According to r2SCAN, cubic NiAs2 has a cell volume V (Z = 4) of 190.1 Å³. According to rVV10, rhombohedral Pb3Zn2Se5 (space group R3m) has a cell volume V (hexagonal axes, 30 atoms) of 857.4 Å³.